Computed values

According to LDA, Y substituting for Sc in ScRh3B4 in P63/m (1 in 4) (remark: doubtful: it includes the strain energy of another functional's geometry) has a substitution energy of 0.75 eV.

According to r2SCAN, iron-site cobalt in Al3FeRu4 in #123 (substituted fraction x = 1/4) (remark: doubtful: it includes the strain energy of another functional's geometry) has a substitution energy of 0.72 eV.

According to PET-OMat-S (machine-learned potential), palladium-site silver (4-fold site) in Pd3PtSr2Si4 in #21 (substituted fraction x = 1/9) has a substitution energy of 1.37 eV.

According to optB88-vdW, In substituting for Mg in MgLaSn in P63/mmc (1 in 12) (remark: doubtful: it includes the strain energy of another functional's geometry) has a substitution energy of 0.11 eV.

At the PET-OMAD-S (machine-learned potential) level, silicon-site antimony (site 2 of 4) in Sn2Si2Ge3 in #8 (substituted fraction x = 1/12) shows a substitution energy of 0.33 eV.

According to TM, Sb substituting for Si (site 3 of 9) in SnSi3 in P3m1 (1 in 27) (remark: doubtful: it includes the strain energy of another functional's geometry) has a substitution energy of 0.63 eV.

At the r2SCAN+rVV10 level, gallium-site mercury (site 2 of 2) in Ga4CdO7 in #15 (substituted fraction x = 1/8) shows a substitution energy of 6.31 eV.

According to PBEsol, Hg substituting for Ag (site 4 of 6) in AuAg3In2 in P3m1 (1 in 24) has a substitution energy of 0.01 eV.

At the MS2 level, sulfur-site selenium (site 1 of 2) in CaBa2B2S6 in #12 (substituted fraction x = 1/18) (remark: doubtful: it includes the strain energy of another functional's geometry) shows a substitution energy of 0.52 eV.

According to r2SCAN, aluminum-site hafnium (site 1 of 2) in D022 Al3Nb (substituted fraction x = 1/27) has a substitution energy of 0.93 eV.

According to PBEsol, oxygen-site sulfur (6-fold site) in CuLa2O4 in #64 (substituted fraction x = 1/16) has a substitution energy of 3.29 eV.

According to r2SCAN, molybdenum-site iron in MoN in #156 (substituted fraction x = 1/18) has a substitution energy of -0.04 eV.